Calculated properties

According to DFT-PBEsol, CsRbH2 in P4/mmm (biaxial ε_∥ = +1.2%, (110) plane) has a V/N of 24 A^3/atom.